* BaCu5P3 (space group Cmcm): r²SCAN permittivity at 633 nm (ε1) 7.7, permittivity at 633 nm (ε2) 9.6
* strontium indium phosphide Sr3In2P4 (space group Pnnm): HSE06+SOC undoped carriers of each sign (900 K) 1.1e+16 per cm³
* monolayer antimonene on HfSiS: r2SCAN+rVV10 unrelaxed work of separation 0.299 J/m², spacing 3.13 Å, work function of the contact 4.72 eV, change of vacuum level on adding the sheet -0.0842 eV
* zirconium platinum indium antimonide Zr2Pt2InSb (space group I-42d), at a temperature of 300 K: r²SCAN frequency below which heat is carried in 100 nm grains (50%) 77 cm-1, frequency below which heat is carried in 100 nm grains (90%) 150 cm-1
* RuP2O7 (space group P-1): r²SCAN net moment 0.00 μB/atom
* Ruddlesden–Popper Ba3Sn2O7, O interstitial (O_i): r2SCAN with HSE06 band edges (remark: further charges may be stable) transition level above valence band (+1/0) 0.99 eV, transition level below conduction band (+1/0) 2.55 eV, transition level above valence band (0/-2) 2.78 eV, transition level below conduction band (0/-2) 0.76 eV
* thallium dysprosium selenide TlDySe2 (space group R-3m), Dy-site Mg (Mg_Dy): HSE06 (remark: 4f levels left out) transition level above valence band (0/-1) 0.00 eV, transition level below conduction band (0/-1) 1.70 eV
* CaCl2(110) with a FeAl3Si2(110) overlayer: r2SCAN+rVV10 shortest distance across 2.32 Å, interface dipole 0.08 eV
* Ba-Mg-Al compound Ba6MgAl2 (space group Immm): r²SCAN volume 47.4 Å³/atom
* magnesium indium chromium oxide MgInCrO4 (space group P4_122): r2SCAN+U and HSE06 highest polar longitudinal frequency 727 cm-1
* V-Rh-Ir compound V2Rh5Ir (space group Amm2): r²SCAN interband ε2 (0.5 eV) 56, interband ε2 (0.75 eV) 48, interband ε2 (1 eV) 41, interband ε2 (1.25 eV) 45, interband ε2 (1.5 eV) 61, interband ε2 (2 eV) 68
* 1T-PtSe2 (space group P-3m1): optB86b-vdW barrier to sliding 8.21 meV/Å², barrier to sliding, at the harder gap if there are two 8.21 meV/Å²